DFT results

NaUBr4 (space group C2/m) by r2SCAN+rVV10 => calculated band gap Eg 0.87 eV
alpha-La2WO6, F_O, at (0, 0.01, 0.54), Wyckoff 2a by r2SCAN with HSE06 band edges (remark: further charges may be stable) => ZPL energy for hole capture by the 0 charge state 3.52 eV, dFC (hole capture, initial charge state 0) 1.04 eV, mean energy of the phonons coupled to hole capture by a centre of charge 0 73 meV, lower limit of the Huang-Rhys parameter for hole capture at q = 0 14.2, classical hole capture barrier (q = 0) 1.49 eV, luminescence band maximum for radiative capture of a hole by the defect with charge 0 2.48 eV
amorphous La2O3, interstitial Pt by HSE06 (remark: this method missed its lab check; a learned potential made the glass; often inside a band) => std. dev. over sites, vertical level vs. VBM, +3 → +4 0.17 eV, std. dev. over sites, vertical level vs. VBM, +2 → +3 0.22 eV
La10Ga3Bi3 (space group P-62m) by r2SCAN => mean La Bader volume 28.8 Å^3, mean Ga Bader volume 35.9 Å^3, mean Bi Bader volume 43.4 Å^3
C2H5N3OS (space group P21/c) by r2SCAN+rVV10 => electron band mass 3.70 m_e
Sc2TiInO6 (space group R3), at 6 GPa by r2SCAN => V/N 11.4 Å³ per atom
Ca3AgC (space group P-1, #2) by r2SCAN => mean Ca Bader volume 22.9 Å^3, mean Ag Bader volume 50.2 Å^3, mean C Bader volume 19.9 Å^3
In4AlP4As (space group Imm2), -1.5% biaxial strain in the (010) plane by HSE06 => lowest optical-branch frequency at the BZ center (negative for an imaginary mode) 53.50 cm-1